Crystal, Space group, Method, Result
6H-Ba₃LuRu₂O₉, -, r²SCAN, mean Bader charge (Ba) 1.61 e; mean Bader charge (Lu) 2.17 e; mean Bader charge (Ru) 1.93 e; mean Bader charge (O) -1.21 e
MoCrB, Pmma, r²SCAN, mean Bader charge (Mo) 0.56 e; mean Bader charge (Cr) 0.50 e; mean Bader charge (B) -1.07 e
Ac₂O₂Te, I4/mmm, r²SCAN, mean Bader charge (Ac) 2.15 e; mean Bader charge (O) -1.45 e; mean Bader charge (Te) -1.39 e
Sr₈RhAu₂In, P2/m, r²SCAN, mean Bader charge (Sr) 1.17 e; mean Bader charge (Rh) -2.76 e; mean Bader charge (Au) -2.09 e; mean Bader charge (In) -2.40 e